DFT results

- tetragonal Ir₆Ti₂B (space group P4/mmm, #123): r2SCAN reflectance at 450 nm 65 %, reflectance at 550 nm 62 %, reflectance at 633 nm 58 %, reflectance at 650 nm 57 %
- tetragonal Nb₂Si (space group I4/mcm, #140): r2SCAN spin polarization P of the electric current (P < 0 for minority spin) 0.00 %, smallest principal value of the plasma frequency tensor 2.87 eV, ħω_p (largest principal component) 3.85 eV, ρλ 17.5 10⁻¹⁶ Ω m², resistivity × electron MFP, best axis 13.6 10⁻¹⁶ Ω m², product of bulk resistivity and mean free path along the least favourable axis 20.5 10⁻¹⁶ Ω m²
- monoclinic Sn₂BiLiSe₄ (space group P2/m, #10): r²SCAN+rVV10 Bi 6s PDOS per atom integrated over occupied states 1.9, Bi 6s-band center vs. EF (occupied states) -11.12 eV, Bi 6p PDOS per atom integrated over occupied states 2.4, Sn 5s PDOS per atom integrated over occupied states 1.9, Sn 5s-band center vs. EF (occupied states) -5.98 eV, Sn 5p PDOS per atom integrated over occupied states 1.7
- tetragonal IrNi₂Sb (space group P4/mmm, #123), 193Ir Mössbauer spectroscopy: r2SCAN iridium isomer shift referenced to metallic iridium -0.51 mm/s
- tetragonal RuZrSc₄ (space group P4/mmm, #123): r2SCAN lightness (L*) 73, a* value 4, color parameter b* -2, C*ab 5
- wadsleyite-type Mn₂GeO₄: r²SCAN+U formation energy relative to the convex hull 0.0 meV/atom, D_calc 5.11 g/cm3; vs measured: density = 5.13 g/cm³ (β, modified spinel, single crystal, X-ray density)
- monoclinic BaMnP₂O₈ (space group C2/m, #12), 600 K: r²SCAN+U size of cubic forces relative to harmonic forces in per cent for classical thermal motion 19, percentage contribution of four-phonon processes to the scattering of heat-carrying phonons 25, percent of lattice heat conduction due to interband phonon tunneling 26
- Cu2HgGeSe2Te2 (space group P1): PET-MAD-S 1.6 (machine-learned potential) atomic volume 26 Å³ per atom
- FeAl₆(111) on top of Ba₂ZnSb₂(010): r²SCAN+rVV10 (remark: this method failed a lab check: work of separation) W_sep 0.94 J m⁻²
- orthorhombic RuAsP (space group Pmn2₁, #31): PET-OMat-S+D3(BJ) (machine-learned potential) VRH shear modulus G 119.1 GPa, VRH-averaged elastic modulus E 291.8 GPa, Poisson's ratio (Voigt–Reuss–Hill average) 0.225, longitudinal wave speed cL in a polycrystal 6.720 km/s, transverse elastic wave velocity in the polycrystal 4.001 km/s, elastic Debye temperature θD 530.0 K
- monoclinic Nb₂Sn₃Ni₃Li₄O₁₆ (space group Cm, #8): r²SCAN+U calculated direct band gap 2.57 eV
- monoclinic IrRbF₅ (space group C2/c, #15): r2SCAN Bader volume averaged over Rb sites 25.3 Å^3, Bader volume averaged over Ir sites 12.5 Å^3, Bader volume averaged over F sites 15.2 Å^3
- BaGaAlO4 (space group C2): r2SCAN mean on-site interatomic force constant (IFC) for Ba 88 N/m, mean on-site interatomic force constant (IFC) for Ga 394 N/m, mean on-site interatomic force constant (IFC) for Al 464 N/m, mean on-site interatomic force constant (IFC) for O 247 N/m
- AsTe (space group Fm-3m): r²SCAN+rVV10 (remark: without LO-TO splitting) highest phonon wavenumber at q = 0 (without LO–TO splitting) 148 cm^-1
- orthorhombic Zn₃BeSeTe₃ (space group Pmm2, #25): PET-OMat-S (machine-learned potential) incompressibility 48 GPa
- Pm-3m PrHg(110) on P-1 HfZrO4(001) [baddeleyite (001)]: r²SCAN+rVV10 minimum distance across the interface d_min 2.33 Å, dipole potential step across the interface -0.31 eV
- monoclinic AgB₂F₈ (space group C2/m, #12): r²SCAN+rVV10 avg. spin mag. moment per Ag (own + induced) 1 μ_B
- cubic Pr₃Sb₅O₁₂ (space group I4̄3m, #217): r2SCAN second-order elastic constant C11 122 GPa, second-order elastic constant C12 31.5 GPa, second-order elastic constant C44 38.3 GPa
- monoclinic Al₇Zn₂Cr₂ (space group C2/m, #12): r2SCAN incompressibility 95 GPa
- tetragonal WNb₆Ta (space group P4/mmm, #123): r2SCAN (remark: metallic, and in good metals electrons carry most of the heat) Pugh's ratio B/G 5.69, longitudinal acoustic velocity 4.68 km/s, transverse speed of sound 1.77 km/s, average acoustic velocity 2.00 km/s, TD 229 K, minimum lattice thermal conductivity 0.67 W/mK
- tetragonal Co₈Cu₉Se₁₆ (space group I4̄2m, #121): PBEsol largest atom-resolved magnetic moment 1.22 μ_B, saturation magnetic polarisation Js 0.00 T, magnitude of the spin polarization at the Fermi level 0.00 %
- orthorhombic Si₂Ge₃C (space group Imm2, #44): PBEsol minimum optical phonon frequency ω_min at the Γ point (imaginary modes negative) 88.72 cm^-1
- Cmcm KCuO2(110) on C2/c Bi2Se3O10(110): r²SCAN+rVV10 with HSE06 band edges barrier height for holes going from the film to the substrate 1.12 eV
- hexagonal BN (space group P6̄m2, #187): r²SCAN+rVV10 (remark: doubtful: two programs disagree under rev-vdW-DF2) isotropic average of the lattice thermal conductivity tensor at 300 K 243.9 W/mK, κL perpendicular to c at 300 K 362.5 W/mK, κL along the c axis at 300 K 6.664 W/mK, Tr(κL)/3 at 300 K with zero isotopic mass variance 306.1 W/mK; vs measured: BN (hexagonal (α-BN), P63/mmc): thermal conductivity = 2.9 W/(m K) (along c); BN (phase not stated): thermal conductivity = 390 W/(m K) (in the basal plane, 300 K, pyrolytic, parallel to layers, 95.6% dense); BN (zincblende, F-43m): thermal conductivity = 7.4 W/(cm K)
- hexagonal TiZrAsP (space group P6₃mc, #186): r2SCAN volume-normalised absorption cross-section of a small spherical particle in water over 400–700 nm 14 μm²/μm³, volume-normalised absorption cross-section of a small spherical particle in water over 700–1350 nm 5.5 μm²/μm³
- cubic AlGa₁₂Y₄ (space group Im3̄m, #229): r2SCAN plasma frequency ωp 4.80 eV, rms Fermi velocity ⟨v_F²⟩^(1/2) 6.61 ×10⁵ m/s, λ × ρ0 15.8 ×10⁻¹⁶ Ω m²
- hexagonal Ta₂Sr₄O₉ (space group P6₃/m, #176), La(Sr), Wyck. 2b, frac. coords. 0 0 0: r²SCAN with HSE06 band edges (remark: further charges may be stable) number of unpaired electrons in the +1 charge state 0.00, number of unpaired electrons in the 0 charge state 1
- tetragonal Heusler GaMnPt₂: r2SCAN electronic density of states at the Fermi level N(EF) 0.28 per eV per atom
- monoclinic Au₄GeBi₂ (space group P2₁/m, #11): r2SCAN ρ × λ (worst axis) 24.9 ×10⁻¹⁶ Ω m²
- hexagonal NiNb₂ (space group P6₃/mmc, #194): HSE12s minimum optical phonon frequency ω_min at the Γ point (imaginary modes negative) 85.44 cm^-1
- hexagonal GaS, N(S): r²SCAN+rVV10 with HSE06 band edges ZPL energy for electron capture by the 0 charge state 1.71 eV, Franck–Condon relaxation energy on electron trapping by the 0 charge state 0.25 eV, mean phonon energy Eph for capture of an electron by the 0 charge state 33 meV, lower-bound estimate of the Huang–Rhys parameter S for electron trapping in charge state 0 7.6, classical electron capture barrier for charge state 0 2.15 eV, free-to-bound emission peak (radiative electron capture, initial q = 0) 1.46 eV
- TlAuSnS3 (space group P21/m): r²SCAN+rVV10 formation energy from the elements -0.4 eV/atom